DFT results

Q: What does r²SCAN with HSE06 band edges give for the SiGe(100)–Au5Sn interface (remark: this method failed its lab check)?
A: The barrier height Φ_Bn is 0.86 eV and the barrier height Φ_Bp is 0.18 eV.

Q: What does r²SCAN+rVV10 with HSE06 band edges give for a Cmcm TiSi2(010)/P-421m BaSe3(001) Schottky contact, coincidence cell 2 (remark: this method failed a lab check: a barrier's change between two metals on one substrate)?
A: The barrier height Φ_Bn is 0.351 eV and the barrier height Φ_Bp is 1.51 eV.

Q: What does r²SCAN+rVV10 with HSE06 band edges give for a P63/mmc V2AlC(0001)/P2/c LuTaO4(010) Schottky contact (remark: this method failed a lab check: a barrier's change between two metals on one substrate)?
A: The barrier height Φ_Bn is 1.21 eV and the barrier height Φ_Bp is 4.49 eV.

Q: What does r²SCAN with HSE06 band edges give for the SiGe(110)–HfSi interface?
A: The barrier height Φ_Bn is 0.62 eV and the barrier height Φ_Bp is 0.41 eV.